DFT results

AsP2Sb3Sc6 in C2/m / r²SCAN / conventional cell volume (Z = 2) 532.7 Å³